compound & space group & case & theory & band gap of the bands used, in HSE06 with spin-orbit coupling [eV] \\
\hline
AsSe₂ & P2₁ & - & r2SCAN's bands fitted to HSE06's (with spin-orbit coupling) & 1.34 \\
Zn₂InPN₄ & Pmn2₁ & - & r2SCAN's bands fitted to HSE06's (with spin-orbit coupling) & 2.82 \\
CuMg₂GaSe₄ & I4̄ & temperature: 600, bands: hse06, carriers: electrons, doping: 19 & r2SCAN's bands fitted to HSE06's (with spin-orbit coupling) & 2.14 \\